DFT results

LaScIn2 [Fm-3m] was studied in r²SCAN, where its free-carrier plasma frequency equals 3.68 eV, its vF,rms equals 5.07 ×10⁵ m/s and its ρ·λ equals 21.4 ×10⁻¹⁶ Ω m².